Computed values

1. WMoRuNi (space group Pmm2, No. 25): r²SCAN largest W–ligand distance in the first coordination shell 2.754 angstrom